Formula	Symmetry	System	Functional	Surface ionization energy [eV]
lithium tetrachlorogallate	No. 14	(010) slab, outermost layer Li, subsurface Cl, from the bulk band edges	HSE06	8.9